Au<sub>6</sub>Nb<sub>2</sub>Ta (space group R-3m) / r²SCAN+SOC / volume of the conventional unit cell (hexagonal axes): 461.0 Å³ / number of formula units Z: 3
Al<sub>2</sub>Ni<sub>3</sub>PdTi<sub>2</sub> (space group P-4m2) / PBEsol / cell volume V (8 atoms): 104.0 Å³ / volume per atom: 13.00 Å³
C15 Al<sub>2</sub>Ca (space group Fd-3m) / PBEsol / unit cell volume: 501.8 Å³ / number of formula units Z: 8
Pb3Ge2Si (space group P3m1) / r²SCAN+rVV10 / unit cell volume (6 atoms): 184.7 Å³
Co<sub>3</sub>NiPt (space group P3m1) / SevenNet-0 (machine-learned potential) / volume of the unit cell (Z = 1): 64.95 Å³ / volume per atom: 12.99 Å³
HfPdSi (space group Pnma) / PBEsol / cell volume: 188.8 Å³ / number of formula units Z: 4 / volume per atom: 15.73 Å³
K<sub>2</sub>LiSb (space group Cmcm) / PET-MAD-S 1.6 (machine-learned potential) / volume of the unit cell: 571.0 Å³ / number of formula units Z: 4
Al<sub>7</sub>Cu (space group P4/mmm) / LDA / unit-cell volume (Z = 1): 119.9 Å³
AgCdKS<sub>2</sub> (space group P2/c) / HSE06 / cell volume (10 atoms): 275.2 Å³
Ge<sub>3</sub>N<sub>8</sub>Si<sub>2</sub>Sn (space group Pm) / PBEsol / unit-cell volume (14 atoms): 173.3 Å³ / volume per atom: 12.38 Å³
B<sub>5</sub>PS<sub>4</sub> (space group P3m1) / HSE06 / conventional cell volume (Z = 1): 149.7 Å³ / volume per atom: 14.97 Å³
Pb<sub>2</sub>S<sub>3</sub>Sn<sub>2</sub>Te (space group Amm2) / vdW-DF3-opt2 / unit cell volume (16 atoms): 426.5 Å³
Ca<sub>3</sub>PbS<sub>4</sub> (space group P4/mmm) / PET-OMat-S (machine-learned potential) / volume of the unit cell: 195.4 Å³ / number of atoms in the cell: 8
CaSn<sub>5</sub> (space group Cmmm) / r²SCAN / unit cell volume: 334.4 Å³ / number of atoms in the cell: 12
Ir<sub>3</sub>NbV<sub>2</sub> (space group P4/mmm) / HSE06 / unit cell volume (6 atoms): 84.95 Å³
Be<sub>2</sub>SeTe (space group I-42d) / r²SCAN / cell volume: 317.8 Å³ / number of formula units Z: 4
AsBe<sub>2</sub>Li<sub>2</sub>P (space group P4mm) / r²SCAN / cell volume: 82.21 Å³ / number of atoms in the cell: 6
AgCuIn<sub>2</sub>S<sub>2</sub>Se<sub>2</sub> (space group P-4) / PET-MAD-S 1.6 (machine-learned potential) / unit cell volume: 391.3 Å³ / number of atoms in the cell: 16
Cl<sub>2</sub>Cs<sub>2</sub>K<sub>2</sub>O (space group I4/mmm) / vdW-DF-C09 / volume of the conventional unit cell (14 atoms): 427.2 Å³ / volume per atom: 30.52 Å³
NbO<sub>5</sub>TiTl (space group P2<sub>1</sub>/m) / r²SCAN+rVV10 / volume of the conventional unit cell (Z = 2): 237.4 Å³
Ga<sub>2</sub>NNi<sub>5</sub> (space group Cmmm) / r²SCAN / unit cell volume: 344.6 Å³ / number of atoms in the cell: 32
CdGeMgO<sub>6</sub>Si (space group R3) / r²SCAN / conventional cell volume (hexagonal axes): 282.5 Å³ / number of formula units Z: 3
F<sub>6</sub>MnNi (space group R-3) / r²SCAN+U / unit-cell volume (hexagonal axes): 275.3 Å³ / number of atoms in the cell: 24
AgCu<sub>3</sub>Rh<sub>2</sub> (space group Pm) / PBEsol / unit-cell volume: 78.85 Å³ / number of formula units Z: 1